First-principles data

AlCo2Si [Fm-3m, No. 225] was studied in r2SCAN, where its unit cell volume (16 atoms) equals 172.8 Å³. Within r2SCAN, MoNiSi2 [Cm, No. 8] is found to have a cell volume (Z = 2) of 101.8 Å³.